Computed values

- Ca3Zn3Te2O12 (Ia-3d), O vacancy, in the growth that favours it most: r2SCAN with HSE06 band edges (remark: further charges may be stable) formation energy with Fermi level at valence band top (charge +2) -2.69 eV, formation energy with Fermi level at valence band top (charge +1) -0.66 eV, formation energy with Fermi level at valence band top (charge 0) 1.59 eV
- KLi4NbO5 (P-1), O vacancy, site 2i at 0.42 0.71 0.87, in the growth that favours it most: r2SCAN with HSE06 band edges formation energy with Fermi level at valence band top (charge +2) -4.99 eV, formation energy with Fermi level at valence band top (charge +1) -1.80 eV, formation energy with Fermi level at valence band top (charge 0) 1.70 eV, formation energy with Fermi level at valence band top (charge -1) 6.56 eV
- ordered ZnSe0.875S0.125 (F-43m), V_S, optimal growth conditions for forming the defect: r2SCAN with HSE06 band edges formation energy with Fermi level at valence band top (charge +2) -0.71 eV, formation energy with Fermi level at valence band top (charge +1) 1.19 eV, formation energy with Fermi level at valence band top (charge 0) 2.15 eV
- SnB4O7 (Pmn21), O vacancy, site 4b at 0.14 0.73 0.77, in the growth that favours it most: r2SCAN with HSE06 band edges (remark: further charges may be stable) formation energy with Fermi level at valence band top (charge +2) -1.48 eV, formation energy with Fermi level at valence band top (charge +1) 1.33 eV, formation energy with Fermi level at valence band top (charge 0) 3.08 eV
- tetragonal magnesium orthotitanate, Ti_i, optimal growth conditions for forming the defect: r2SCAN with HSE06 band edges formation energy with Fermi level at valence band top (charge +4) -12.70 eV, formation energy with Fermi level at valence band top (charge +3) -9.27 eV
- scandium tellurate (P42/mnm), N_O, Wyckoff position 8j (0.31, 0.31, 0.35), chemical potential limit giving the lowest defect formation energy: r2SCAN with HSE06 band edges formation energy with Fermi level at valence band top (charge +1) 3.69 eV, formation energy with Fermi level at valence band top (charge 0) 4.50 eV, formation energy with Fermi level at valence band top (charge -1) 6.66 eV
- Ag3Sn2Si3P6 (I-43m), Ag vacancy, in the growth that favours it most: r2SCAN with HSE06 band edges formation energy with Fermi level at valence band top (charge 0) 0.01 eV, formation energy with Fermi level at valence band top (charge -1) 0.04 eV
- ordered Hg0.5Zn0.5S (Pmn21), La_Hg, optimal growth conditions for forming the defect: r2SCAN with HSE06 band edges formation energy with Fermi level at valence band top (charge +1) 0.15 eV, formation energy with Fermi level at valence band top (charge 0) 1.64 eV, formation energy with Fermi level at valence band top (charge -1) 3.79 eV
- Li8Ta2O9 (P-1), Li_i, optimal growth conditions for forming the defect: r2SCAN with HSE06 band edges (remark: further charges may be stable) formation energy with Fermi level at valence band top (charge +1) -3.02 eV, formation energy with Fermi level at valence band top (charge 0) 1.81 eV
- CdZn3Se4 (P-43m), Al on Zn's site, in the growth that favours it most: r2SCAN with HSE06 band edges formation energy with Fermi level at valence band top (charge +1) -1.41 eV, formation energy with Fermi level at valence band top (charge 0) 0.67 eV
- W3Te2Se4 (P-6m2), V_Se, 2g site at (0, 0, 0.25), under growth conditions most favorable to the defect: r2SCAN+rVV10 with HSE06 band edges (remark: further charges may be stable) formation energy with Fermi level at valence band top (charge 0) 2.66 eV, formation energy with Fermi level at valence band top (charge -1) 3.48 eV, formation energy with Fermi level at valence band top (charge -2) 4.53 eV
- ordered Ga1.5Al0.5O3 (R-3), Ga_Al, optimal growth conditions for forming the defect: r2SCAN with HSE06 band edges formation energy with Fermi level at valence band top (charge 0) 0.12 eV
- NaLi3SiO4 (I41/a), Si_Li, 16f (0.03, 0.09, 0.56), growth conditions giving the lowest defect formation energy: r2SCAN with HSE06 band edges (remark: further charges may be stable) formation energy with Fermi level at valence band top (charge +3) -8.37 eV, formation energy with Fermi level at valence band top (charge +2) -4.01 eV
- YScO2(O2) (Cm), Y vacancy, in equilibrium with the phases into which the crystal would decompose: r2SCAN with HSE06 band edges formation energy with Fermi level at valence band top (charge +2) 2.40 eV
- massicot (lead(II) oxide), Sr_Pb, optimal growth conditions for forming the defect: r2SCAN+rVV10 with HSE06 band edges formation energy with Fermi level at valence band top (charge 0) 0.48 eV, formation energy with Fermi level at valence band top (charge -1) 3.95 eV, formation energy with Fermi level at valence band top (charge -2) 6.99 eV
- potassium uranate (I4/mmm), H_i, optimal growth conditions for forming the defect: r2SCAN with HSE06 band edges formation energy with Fermi level at valence band top (charge +1) -1.52 eV, formation energy with Fermi level at valence band top (charge 0) 0.93 eV, formation energy with Fermi level at valence band top (charge -1) 5.76 eV
- MgZn2N2 (P-3m1), Al_Mg, reservoirs: phases into which the host would decompose: r2SCAN with HSE06 band edges formation energy with Fermi level at valence band top (charge +1) 0.93 eV, formation energy with Fermi level at valence band top (charge 0) 2.38 eV
- YScO2Se (P21/m), O_Se, optimal growth conditions for forming the defect: r2SCAN with HSE06 band edges formation energy with Fermi level at valence band top (charge +1) 1.95 eV, formation energy with Fermi level at valence band top (charge 0) 2.15 eV, formation energy with Fermi level at valence band top (charge -1) 4.98 eV
- Sc2S3 (P-1), Sc vacancy, site 2i at 0.33 0.75 0.75, in the growth that favours it most: r2SCAN with HSE06 band edges (remark: further charges may be stable) formation energy with Fermi level at valence band top (charge +1) 2.35 eV, formation energy with Fermi level at valence band top (charge -1) 3.49 eV, formation energy with Fermi level at valence band top (charge -3) 4.64 eV
- Y3Au3Bi4 (I-43d), Au_i, optimal growth conditions for forming the defect: r2SCAN+rVV10 with HSE06 band edges formation energy with Fermi level at valence band top (charge +1) 0.15 eV, formation energy with Fermi level at valence band top (charge 0) 0.89 eV, formation energy with Fermi level at valence band top (charge -1) 2.33 eV
- ordered In1.5Ga0.5O3 (Ia-3), V_Ga, optimal growth conditions for forming the defect: r2SCAN with HSE06 band edges (remark: further charges may be stable) formation energy with Fermi level at valence band top (charge +2) 3.97 eV, formation energy with Fermi level at valence band top (charge +1) 4.73 eV, formation energy with Fermi level at valence band top (charge 0) 6.08 eV, formation energy with Fermi level at valence band top (charge -2) 8.87 eV, formation energy with Fermi level at valence band top (charge -3) 10.78 eV
- chalcopyrite CuGaTe2 (I-42d), Ni on Cu's site, in the growth that favours it most: r2SCAN+rVV10 with HSE06 band edges formation energy with Fermi level at valence band top (charge +1) 0.26 eV, formation energy with Fermi level at valence band top (charge 0) 0.55 eV, formation energy with Fermi level at valence band top (charge -1) 1.34 eV
- zirconium trisulfide (Cmcm), P_S, 8g site at (0.2, 0.91, 0.25), under growth conditions most favorable to the defect: r2SCAN+rVV10 with HSE06 band edges formation energy with Fermi level at valence band top (charge +3) 0.29 eV, formation energy with Fermi level at valence band top (charge +2) 0.50 eV, formation energy with Fermi level at valence band top (charge +1) 0.78 eV, formation energy with Fermi level at valence band top (charge 0) 1.50 eV, formation energy with Fermi level at valence band top (charge -1) 2.69 eV
- BiCuPdSe3 (P212121), Cu on Pd's site, in the growth that favours it most: r2SCAN with HSE06 band edges (remark: further charges may be stable) formation energy with Fermi level at valence band top (charge 0) 0.51 eV, formation energy with Fermi level at valence band top (charge -1) 1.41 eV